Computed values

Task: estimate the r²SCAN+rVV10 result for wurtzite MgTe.
Answer: unit cell volume (Z = 2) 133.7 Å³ and volume per atom 33.42 Å³

Q: What does r2SCAN give for rhombohedral Ir1 N1 Ti2 (#166)?
A: The unit cell volume (hexagonal axes) is 147.9 Å³ and the number of atoms in the cell is 12.

Task: estimate the MACE-MPA-0 (machine-learned potential) result for orthorhombic In1 O2 Sb1 Te2 (#65).
Answer: unit cell volume 281.5 Å³ and number of atoms in the cell 12

Q: What does PBEsol give for monoclinic Mo7 N12 Ti1 (#8)?
A: The unit-cell volume is 430.4 Å³, the number of formula units Z is 2 and the volume per atom is 10.76 Å³.

Task: estimate the r²SCAN+rVV10 result for orthorhombic H1 O1 Rb1 (#36).
Answer: unit-cell volume (Z = 4) 182.5 Å³

Task: estimate the LDA result for orthorhombic As1 Ge1 Mg1 P1 (#24).
Answer: unit cell volume 362.9 Å³, number of formula units Z 4 and volume per atom 22.68 Å³

Task: estimate the HSE06 result for InNbO4 (I41/a).
Answer: volume of the unit cell 275.6 Å³, number of atoms in the cell 24 and volume per atom 11.48 Å³

Task: estimate the r2SCAN result for tetragonal Be1 Ga2 La2 O7 (#113).
Answer: cell volume V (24 atoms) 318.0 Å³ and volume per atom 13.25 Å³

Task: estimate the r²SCAN+rVV10 result for tetragonal Ga1 Rh1 V1 (#107).
Answer: unit cell volume (6 atoms) 80.59 Å³

Task: estimate the PBE result for tetragonal Ba2 Nb1 O6 Zr1 (#123).
Answer: volume of the unit cell (10 atoms) 145.7 Å³

Q: What does PBE+U give for NaLiCrF5 (P-1)?
A: The volume of the unit cell is 203.5 Å³, the number of formula units Z is 2 and the volume per atom is 12.72 Å³.

Q: What does r2SCAN give for rhombohedral O18 Sr6 Ta5 (#148)?
A: The unit cell volume (hexagonal axes) is 1157 Å³, the number of formula units Z is 3 and the volume per atom is 13.30 Å³.